{"compound": "LaAg2Al4", "space_group": "Cmmm", "method": "DFT-r2SCAN", "per-atom electron population of the occupied La(5d) states": 2.3, "barycentre of the filled part of the La 5d band referenced to the Fermi energy [eV]": -1.98, "per-atom electron population of the occupied La(4f) states": 0.1, "barycentre of the filled part of the La 4f band referenced to the Fermi energy [eV]": -1.47, "per-atom electron population of the occupied Ag(4d) states": 9.7, "barycentre of the filled part of the Ag 4d band referenced to the Fermi energy [eV]": -5.81}
{"compound": "Ca2Rh4GaSn3", "space_group": "P-4m2", "method": "DFT-r2SCAN", "per-atom electron population of the occupied Sn(5s) states": 1.4, "barycentre of the filled part of the Sn 5s band referenced to the Fermi energy [eV]": -7.99, "per-atom electron population of the occupied Sn(5p) states": 2.8, "barycentre of the filled part of the Sn 5p band referenced to the Fermi energy [eV]": -3.19}
{"compound": "NiRhAs", "space_group": "P4/nmm", "method": "DFT-r2SCAN", "per-atom electron population of the occupied As(4p) states": 3.5, "barycentre of the filled part of the As 4p band referenced to the Fermi energy [eV]": -5.61}
{"compound": "Zr2AuZn3", "space_group": "Fmmm", "method": "DFT-r2SCAN", "per-atom electron population of the occupied Zr(4d) states": 3.5, "barycentre of the filled part of the Zr 4d band referenced to the Fermi energy [eV]": -2.03, "per-atom electron population of the occupied Au(5d) states": 9.6, "barycentre of the filled part of the Au 5d band referenced to the Fermi energy [eV]": -5.24, "per-atom electron population of the occupied Zn(3d) states": 9.9, "barycentre of the filled part of the Zn 3d band referenced to the Fermi energy [eV]": -7.37}